compound	symmetry	method	remark	net moment [μB/formula unit]
inverse Heusler Mn2RuSi	-	DFT-PBE	doubtful; other calculations of this phase find no net moment	2.01
V4SiAs4	P4/mcc	r2SCAN+rVV10	-	0.00